Computed values

r2SCAN with spin–orbit coupling run on BiSiTe3 (space group R-3, #148), free holes (remark: The undoped crystal's own electrons and holes change the coefficient by 10 μV/K or more up to 10¹⁹ per cm³ at 600 K and up to 10¹⁹ at 900 K, and the second set's often at heavier doping and lower temperature too. Those values, of which some even have their sign reversed, hang on the gap, and on giving electrons and holes the same relaxation time. r2SCAN usually makes a gap too narrow. HSE06 gives these bands a gap of 0.39 eV) finished: thermopower at 300 K for a doping level of 1e+18 cm⁻³ = 349 uV/K, thermopower at 300 K for a doping level of 1e+19 cm⁻³ = 187 uV/K, thermopower at 300 K for a doping level of 1e+20 cm⁻³ = 101 uV/K, thermopower at 300 K for a doping level of 1e+21 cm⁻³ = 30 uV/K
r2SCAN with spin–orbit coupling run on Ba4Nb2WO12 (space group R3m, #160), free holes (remark: The holes are so heavy that they may hop rather than move in bands, which the calculation assumes) finished: thermopower at 300 K for a doping level of 1e+18 cm⁻³ = 798 uV/K, thermopower at 300 K for a doping level of 1e+19 cm⁻³ = 600 uV/K, thermopower at 300 K for a doping level of 1e+20 cm⁻³ = 402 uV/K, thermopower at 300 K for a doping level of 1e+21 cm⁻³ = 202 uV/K
HSE06 with spin–orbit coupling run on ZrGe2F8 (space group C2/m), electrons finished: thermopower at 300 K for a doping level of 1e+18 cm⁻³ = -689 uV/K, thermopower at 300 K for a doping level of 1e+19 cm⁻³ = -491 uV/K, thermopower at 300 K for a doping level of 1e+20 cm⁻³ = -293 uV/K, thermopower at 300 K for a doping level of 1e+21 cm⁻³ = -102 uV/K
r2SCAN with spin–orbit coupling run on AgZn2GaSe4 (space group I-42m), electrons finished: thermopower at 300 K for a doping level of 1e+18 cm⁻³ = -221 uV/K, thermopower at 300 K for a doping level of 1e+19 cm⁻³ = -75 uV/K, thermopower at 300 K for a doping level of 1e+20 cm⁻³ = -22 uV/K
r2SCAN with spin–orbit coupling run on TlInS2 (space group R-3m, #166), electron carriers (remark: The undoped crystal's own electrons and holes change the coefficient by 10 μV/K or more up to 10¹⁸ per cm³ at 900 K, and the second set's often at heavier doping and lower temperature too. Those values hang on the gap, and on giving electrons and holes the same relaxation time. r2SCAN usually makes a gap too narrow. HSE06 gives these bands a gap of 1.21 eV) finished: thermopower at 300 K for a doping level of 1e+18 cm⁻³ = -466 uV/K, thermopower at 300 K for a doping level of 1e+19 cm⁻³ = -276 uV/K, thermopower at 300 K for a doping level of 1e+20 cm⁻³ = -124 uV/K, thermopower at 300 K for a doping level of 1e+21 cm⁻³ = -32 uV/K
r2SCAN with spin–orbit coupling run on Ag3TaSe2S2 (space group Cmm2, #35), free holes finished: thermopower at 300 K for a doping level of 1e+18 cm⁻³ = 533 uV/K, thermopower at 300 K for a doping level of 1e+19 cm⁻³ = 341 uV/K, thermopower at 300 K for a doping level of 1e+20 cm⁻³ = 183 uV/K, thermopower at 300 K for a doping level of 1e+21 cm⁻³ = 70 uV/K
r2SCAN with spin–orbit coupling run on double perovskite Ba2LuNbO6, free holes finished: thermopower at 300 K for a doping level of 1e+18 cm⁻³ = 704 uV/K, thermopower at 300 K for a doping level of 1e+19 cm⁻³ = 506 uV/K, thermopower at 300 K for a doping level of 1e+20 cm⁻³ = 312 uV/K, thermopower at 300 K for a doping level of 1e+21 cm⁻³ = 143 uV/K
r2SCAN with spin–orbit coupling run on Ga2TeSe4 (space group I4/m, #87), electron carriers finished: thermopower at 300 K for a doping level of 1e+18 cm⁻³ = -515 uV/K, thermopower at 300 K for a doping level of 1e+19 cm⁻³ = -321 uV/K, thermopower at 300 K for a doping level of 1e+20 cm⁻³ = -154 uV/K, thermopower at 300 K for a doping level of 1e+21 cm⁻³ = -63 uV/K
r2SCAN with spin–orbit coupling run on SiSe2 (space group I4/mcm, #140), electron carriers finished: thermopower at 300 K for a doping level of 1e+18 cm⁻³ = -424 uV/K, thermopower at 300 K for a doping level of 1e+19 cm⁻³ = -231 uV/K, thermopower at 300 K for a doping level of 1e+20 cm⁻³ = -79 uV/K, thermopower at 300 K for a doping level of 1e+21 cm⁻³ = -60 uV/K
HSE06 with spin–orbit coupling run on AgGeNbO5 (space group C2/c, #15), electron carriers finished: thermopower at 300 K for a doping level of 1e+18 cm⁻³ = -528 uV/K, thermopower at 300 K for a doping level of 1e+19 cm⁻³ = -332 uV/K, thermopower at 300 K for a doping level of 1e+20 cm⁻³ = -159 uV/K, thermopower at 300 K for a doping level of 1e+21 cm⁻³ = -70 uV/K
HSE06 with spin–orbit coupling run on BaSrZr2O6 (space group Cmmm, #65), electron carriers finished: thermopower at 300 K for a doping level of 1e+18 cm⁻³ = -459 uV/K, thermopower at 300 K for a doping level of 1e+19 cm⁻³ = -268 uV/K, thermopower at 300 K for a doping level of 1e+20 cm⁻³ = -120 uV/K, thermopower at 300 K for a doping level of 1e+21 cm⁻³ = -42 uV/K
r2SCAN with spin–orbit coupling run on LaCO (space group C2/m, #12), free holes finished: thermopower at 300 K for a doping level of 1e+18 cm⁻³ = 666 uV/K, thermopower at 300 K for a doping level of 1e+19 cm⁻³ = 468 uV/K, thermopower at 300 K for a doping level of 1e+20 cm⁻³ = 272 uV/K, thermopower at 300 K for a doping level of 1e+21 cm⁻³ = 102 uV/K
r2SCAN with spin–orbit coupling run on m-GaTe, free holes finished: thermopower at 300 K for a doping level of 1e+18 cm⁻³ = 473 uV/K, thermopower at 300 K for a doping level of 1e+19 cm⁻³ = 282 uV/K, thermopower at 300 K for a doping level of 1e+20 cm⁻³ = 118 uV/K, thermopower at 300 K for a doping level of 1e+21 cm⁻³ = 22 uV/K
HSE06 with spin–orbit coupling run on Zn4O3S (space group I-42m), electrons finished: thermopower at 300 K for a doping level of 1e+18 cm⁻³ = -301 uV/K, thermopower at 300 K for a doping level of 1e+19 cm⁻³ = -126 uV/K, thermopower at 300 K for a doping level of 1e+20 cm⁻³ = -34 uV/K
r2SCAN with spin–orbit coupling run on Ba2OsH6 (space group Fm-3m, #225), electron carriers finished: thermopower at 300 K for a doping level of 1e+18 cm⁻³ = -712 uV/K, thermopower at 300 K for a doping level of 1e+19 cm⁻³ = -514 uV/K, thermopower at 300 K for a doping level of 1e+20 cm⁻³ = -315 uV/K, thermopower at 300 K for a doping level of 1e+21 cm⁻³ = -114 uV/K
r2SCAN with spin–orbit coupling run on alpha-TiNBr (space group Pmmn, #59), electron carriers (remark: The undoped crystal's own electrons and holes change the coefficient by 10 μV/K or more up to 10¹⁸ per cm³ at 900 K, and the second set's often at heavier doping and lower temperature too. Those values hang on the gap, and on giving electrons and holes the same relaxation time. r2SCAN usually makes a gap too narrow. HSE06 gives these bands a gap of 1.61 eV) finished: thermopower at 300 K for a doping level of 1e+18 cm⁻³ = -477 uV/K, thermopower at 300 K for a doping level of 1e+19 cm⁻³ = -279 uV/K, thermopower at 300 K for a doping level of 1e+20 cm⁻³ = -91 uV/K, thermopower at 300 K for a doping level of 1e+21 cm⁻³ = -10 uV/K
HSE06 with spin–orbit coupling run on Sr2MgBiSb (space group Cmc21, #36), free holes finished: thermopower at 300 K for a doping level of 1e+18 cm⁻³ = 452 uV/K, thermopower at 300 K for a doping level of 1e+19 cm⁻³ = 261 uV/K, thermopower at 300 K for a doping level of 1e+20 cm⁻³ = 109 uV/K, thermopower at 300 K for a doping level of 1e+21 cm⁻³ = 19 uV/K
r2SCAN with spin–orbit coupling run on RhAsS (space group Pca21, #29), free holes (remark: The undoped crystal's own electrons and holes change the coefficient by 10 μV/K or more up to 10¹⁸ per cm³ at 900 K, and the second set's often at heavier doping and lower temperature too. Those values hang on the gap, and on giving electrons and holes the same relaxation time. r2SCAN usually makes a gap too narrow. HSE06 gives these bands a gap of 1.83 eV) finished: thermopower at 300 K for a doping level of 1e+18 cm⁻³ = 610 uV/K, thermopower at 300 K for a doping level of 1e+19 cm⁻³ = 413 uV/K, thermopower at 300 K for a doping level of 1e+20 cm⁻³ = 224 uV/K, thermopower at 300 K for a doping level of 1e+21 cm⁻³ = 79 uV/K
r2SCAN with spin–orbit coupling run on Janus SnSeS, free holes (remark: The undoped crystal's own electrons and holes change the coefficient by 10 μV/K or more up to 10¹⁸ per cm³ at 900 K, and the second set's often at heavier doping and lower temperature too. Those values hang on the gap, and on giving electrons and holes the same relaxation time. r2SCAN usually makes a gap too narrow. HSE06 gives these bands a gap of 1.48 eV) finished: thermopower at 300 K for a doping level of 1e+18 cm⁻³ = 569 uV/K, thermopower at 300 K for a doping level of 1e+19 cm⁻³ = 375 uV/K, thermopower at 300 K for a doping level of 1e+20 cm⁻³ = 210 uV/K, thermopower at 300 K for a doping level of 1e+21 cm⁻³ = 89 uV/K
r2SCAN with spin–orbit coupling run on pentahydroborite (CaB2O(OH)6·2H2O), free holes (remark: The holes are so heavy that they may hop rather than move in bands, which the calculation assumes) finished: thermopower at 300 K for a doping level of 1e+18 cm⁻³ = 739 uV/K, thermopower at 300 K for a doping level of 1e+19 cm⁻³ = 541 uV/K, thermopower at 300 K for a doping level of 1e+20 cm⁻³ = 342 uV/K, thermopower at 300 K for a doping level of 1e+21 cm⁻³ = 141 uV/K
r2SCAN with spin–orbit coupling run on Mg3(AsO4)2 (space group P21/c, #14), free holes (remark: The holes are so heavy that they may hop rather than move in bands, which the calculation assumes) finished: thermopower at 300 K for a doping level of 1e+18 cm⁻³ = 833 uV/K, thermopower at 300 K for a doping level of 1e+19 cm⁻³ = 635 uV/K, thermopower at 300 K for a doping level of 1e+20 cm⁻³ = 436 uV/K, thermopower at 300 K for a doping level of 1e+21 cm⁻³ = 237 uV/K
r2SCAN with spin–orbit coupling run on AgAuAl2O4 (space group P-6m2), electrons (remark: The undoped crystal's own electrons and holes change the coefficient by 10 μV/K or more up to 10¹⁸ per cm³ at 600 K and up to 10¹⁹ at 900 K, and the second set's often at heavier doping and lower temperature too. Those values hang on the gap, and on giving electrons and holes the same relaxation time. r2SCAN usually makes a gap too narrow. HSE06 gives these bands a gap of 1.36 eV) finished: thermopower at 300 K for a doping level of 1e+18 cm⁻³ = -454 uV/K, thermopower at 300 K for a doping level of 1e+19 cm⁻³ = -261 uV/K, thermopower at 300 K for a doping level of 1e+20 cm⁻³ = -99 uV/K
r2SCAN with spin–orbit coupling run on K2ZnBr4 (space group P21/m, #11), electron carriers finished: thermopower at 300 K for a doping level of 1e+18 cm⁻³ = -376 uV/K, thermopower at 300 K for a doping level of 1e+19 cm⁻³ = -188 uV/K, thermopower at 300 K for a doping level of 1e+20 cm⁻³ = -57 uV/K
HSE06 with spin–orbit coupling run on RhAsO4 (space group I41md, #109), free holes finished: thermopower at 300 K for a doping level of 1e+18 cm⁻³ = 694 uV/K, thermopower at 300 K for a doping level of 1e+19 cm⁻³ = 496 uV/K, thermopower at 300 K for a doping level of 1e+20 cm⁻³ = 303 uV/K, thermopower at 300 K for a doping level of 1e+21 cm⁻³ = 141 uV/K